Q: What does PBE0 give for orthorhombic SrZn(CN2)2 (Pnma)?
A: The DFT-PBE0 energy gap E_g is 5.14 eV.